First-principles data

Q: What does r²SCAN give for Fr2NaCaF6 [Fm-3m, #225]?
A: The M_tot per f.u. is 1.0 μ_B.

Q: What does r²SCAN give for Sm2Cu5Al5 [Pmmm, #47] (remark: 4f moments left out)?
A: The net magnetic moment is 0.00 μB/formula unit.

Q: What does HSE06 give for GaAl2Te3 [C2/m, #12]?
A: The total spin moment is 0.00 μB per formula unit.

Q: What does r2SCAN+rVV10 give for V3MoS8 [Cm]?
A: The total spin moment is 2.57 μB per formula unit.